At the r²SCAN level, ScNb (No. 11) shows a mean Bader charge (Sc) of 1.22 e and a mean Bader charge (Nb) of -1.22 e. According to MEAM (force field), CoPd5 (No. 155) (at 12 gigapascals) has a volume of 13.3 Å³/atom. At the r2SCAN with spin–orbit coupling level, TeSe2 (No. 5) (remark: The undoped crystal's own electrons and holes change the coefficient by 10 μV/K or more up to 10¹⁹ per cm³ at 900 K, and the second set's often at heavier doping and lower temperature too. Those values hang on the gap, and on giving electrons and holes the same relaxation time. r2SCAN usually makes a gap too narrow. HSE06 gives these bands a gap of 1.05 eV) shows a undoped Seebeck coefficient with scattering by density of states (600 K) of -523 μV/K and a undoped Seebeck coefficient with scattering by density of states (900 K) of -317 μV/K. According to HSE, a calcium dopant on a magnesium site (next to 12 Mg) in Mg3Sc2Ru (No. 123) (1 in every 27 substituted) has a substitution energy of 0.21 eV. According to r2SCAN+rVV10 with HSE06 band edges, MoTeS on GaSe has an electron barrier from the lower sheet into the upper of -1.36 eV. At the r²SCAN level, BaCa4Au2 (P21/m) shows a volume of 33.9 Å³/atom. At the r2SCAN+rVV10 level, CH2HgN5 (No. 14) shows a bulk over shear modulus of 3.12, a longitudinal sound speed of 3.08 km/s, a transverse sound speed of 1.46 km/s, a mean sound speed of 1.64 km/s, a Debye temperature of 215 K and a minimum lattice thermal conductivity of 0.64 W/(m K). At the r2SCAN+SOC level, a (11-20)-oriented surface of CsClF6 (No. 148) (15.8 Å thick film) shows a surface ionization energy of 8.11 eV. At the r2SCAN+U level, CaCo3V4O12 (No. 1) shows an elastic constant (C44) of 93.5 GPa, an elastic constant (C55) of 102 GPa, an elastic constant (C66) of 111 GPa, an elastic constant (C14) of 2.0 GPa, an elastic constant (C15) of -5.5 GPa and an elastic constant (C16) of -5.1 GPa. According to r²SCAN, SrRuPH (No. 129) has a volume of 17.2 Å³/atom. At the r²SCAN level, LaCN2Cl (No. 11) shows a calculated band gap of 3.68 eV. At the r²SCAN level, Ca2Ni2Si (Fdd2) shows a field gradient Vzz (Ca) of 3.41 ×10²¹ V/m², a field gradient's asymmetry (Ca) of 0.96, a quadrupole coupling size (Ca) of 3.36 MHz, a highest NQR line (Ca) of 0.650 MHz, a field gradient Vzz (Ni) of 3.59 ×10²¹ V/m² and a field gradient's asymmetry (Ni) of 0.79. At the r2SCAN+rVV10 level, ZnCdMnNbO6 (No. 1) shows a hole mass (harmonic mean over directions) of 1.250 m_e and a largest spin moment on one atom of 3.379 μB. According to r²SCAN, La2FePtN (P4/mmm) has a permittivity at 633 nm (ε1) of 2.5 and a permittivity at 633 nm (ε2) of 14. According to r²SCAN, chromium dinitride (No. 194) has a magnetic moment of 0.00 μB/atom. At the HSE level, rock-salt calcium oxide shows a calculated band gap of 5.31 eV. Measurements on it find a band gap of 6.9 eV (rocksalt). According to r²SCAN, ScZrNi2 (No. 38) (remark: metallic, and in good metals electrons carry most of the heat) has a bulk over shear modulus of 3.52, a longitudinal sound speed of 5.15 km/s, a transverse sound speed of 2.34 km/s, a mean sound speed of 2.63 km/s, a Debye temperature of 309 K and a minimum lattice thermal conductivity of 0.85 W/(m K). At the Boltzmann equation in PET-MAD, on a structure that the potential relaxed and DFT didn't level, RbBa2GaTe4 (No. 62) (temperature: 300) shows a share of the lattice thermal conductivity that is tunnelling between modes at 300 K by the Boltzmann equation in a learned potential of 58.62 %, a share of the heat-carrying phonons' scattering that is by four-phonon collisions at 300 K by the Boltzmann equation in a learned potential of 16.2 %, a free path beyond which half of the heat is carried at 300 K by the Boltzmann equation in a learned potential of 2.5 nm, a lattice thermal conductivity along a at 300 K by the Boltzmann equation in a learned potential of 0.30 W/(m K), a lattice thermal conductivity along b at 300 K by the Boltzmann equation in a learned potential of 0.24 W/(m K) and a lattice thermal conductivity along c at 300 K by the Boltzmann equation in a learned potential of 0.27 W/(m K). At the r²SCAN level, CaAg5SbO6 (No. 163) shows a strongest infrared line of 376 cm-1, a strongest infrared line's intensity of 1780 km/mol, a total infrared intensity of 6717 km/mol and a highest polar longitudinal frequency of 633 cm-1. At the r²SCAN level, TmRuGe (Pnma) shows an interband ε2 (0.5 eV) of 45, an interband ε2 (0.75 eV) of 27, an interband ε2 (1 eV) of 22, an interband ε2 (1.25 eV) of 26, an interband ε2 (1.5 eV) of 21 and an interband ε2 (2 eV) of 16. At the r²SCAN level, La3Ru4Si12 (No. 64) shows an electrons per atom (filled shells, Si 3p) of 2.6 and a band centre from the Fermi level (filled shells, Si 3p) of -4.23 eV. According to r2SCAN+rVV10 with HSE06 band edges, the 2D heterostructure MgI2/ZrSe2 has an electron barrier from the lower sheet into the upper of 2.40 eV. At the r²SCAN level, monoclinic BaMo2TeO9 shows a largest shear thickness coupling k2 of 17.8 %, a largest clamped film e31f of 1.15 C/m² and a largest harvesting figure of 5.1 GPa. At the r²SCAN level, Pd6Te (No. 166) shows a density of 11.43 g/cm³, an energy above competing phases of 43 meV/atom, a cohesive energy of 3.97 eV/atom and a states at Fermi level of 0.67 per eV per atom.